r2SCAN predicts that Sc6Cu2Au in Immm has a volume of the unit cell (36 atoms) of 725.4 Å³.
BEEF-vdW gives V3Al in P4/mmm a cell volume of 55.82 Å³ and a number of atoms in the cell of 4.
r2SCAN+rVV10 predicts that BaCN2 in Pnnm has a volume of the unit cell of 152.6 Å³, a number of atoms in the cell of 8 and a volume per atom of 19.07 Å³.
ωB97X gives NaBeAs in P-6m2 a conventional cell volume of 58.46 Å³ and a number of atoms in the cell of 3.
r2SCAN gives ferberite (FeWO4) a unit cell volume of 131.9 Å³ and a number of atoms in the cell of 12.
vdW-DF3-opt2 gives InGaS3 in P63/mmc a unit cell volume (Z = 2) of 213.6 Å³.
r2SCAN gives AuSnIn2 in Pm a unit cell volume of 99.63 Å³ and a number of formula units Z of 1.
r2SCAN predicts that ilmenite-type MgSnO3 has a cell volume V (hexagonal axes) of 338.7 Å³ and a number of formula units Z of 6.